Calculations on CsTa16Si4Te16 [P422] with r2SCAN+rVV10 yield a volumetric mass density of 8.22 g/cc, an energy above the lowest-energy combination of other phases of 8 meV per atom, an E_coh per atom of 5.84 eV/atom and a DOS at EF of 0.11 per eV per atom.

Calculations on amorphous (ZnO)0.72(ZrO2)0.222(Ga2O3)0.058 with r2SCAN+rVV10 (remark: a learned potential made the glass) yield a gravimetric density of 5.433 g/cc, a modulus of elasticity of 99.392 GPa, an average cation coordination of 4.672, an average bond length of 2.014 Å and a formation energy of -2.164 eV/atom.

With DFT (r2SCAN), we obtain for BSi2P [I-42d] a volumetric mass density of 2.681 g/cc, an average nearest-neighbour interatomic distance of 2.083 Å, a cell parameter a of 4.962 Å, a c-axis lattice parameter of 9.856 Å and a mean bond length between the P site and its 4 nearest neighbours of 2.291 Å.

With r2SCAN+rVV10, we obtain for Rb3SbF6 [P21/c, no. 14] a volumetric mass density of 3.95 g/cc, an energy above the lowest-energy combination of other phases of 87 meV per atom and an E_coh per atom of 3.83 eV/atom.

Calculations on Sr2Cu(AsO4)2 [C2/m, no. 12] with r2SCAN+U yield a volumetric mass density of 4.29 g/cc.

With DFT (r2SCAN), we obtain for Fe3Co2Ir3 [P4mm, no. 99] a volumetric mass density of 13.78 g/cc, an energy above the lowest-energy combination of other phases of 68 meV per atom, an E_coh per atom of 5.70 eV/atom and a DOS at EF of 0.49 per eV per atom.